DFT results

Task: estimate the RPBE result for the (10-11) InRh12Sb10Se13 surface [P3].
Answer: RPBE ΔE_ads(*H) -0.12 eV

Q: What does RPBE give for WAlSi [Fdd2]?
A: The RPBE ΔE_ads(*H) is -0.41 eV, the RPBE ΔE_ads(*N) is -1.07 eV and the RPBE adsorption energy difference E_ads(H) − E_ads(N) is 0.66 eV.

Task: estimate the RPBE result for the (10-10) Cu3In surface [P63/mmc] (slab: large) (remark: relaxed again to a volume 8% larger than its try's).
Answer: RPBE ΔE_ads(*H) -0.02 eV, ΔE_CH3* (RPBE) 1.21 eV and RPBE adsorption energy difference ΔE_H − ΔE_CH3 -1.24 eV

Q: What does RPBE give for the (001) LiYSi surface [P4/nmm] (slab: large)?
A: The RPBE ΔE_ads(*H) is 0.03 eV, the ΔE_CO* (RPBE) is -0.79 eV and the RPBE adsorption energy difference ΔE_H − ΔE_CO is 0.81 eV.

Task: estimate the RPBE result for the (0001) DyEr3 surface [P63/mmc].
Answer: RPBE ΔE_ads(*H) -0.93 eV

Q: What does RPBE give for the (10-10) Ba5Co5O14 surface [P-3m1]?
A: The RPBE ΔE_ads(*H) is -1.44 eV.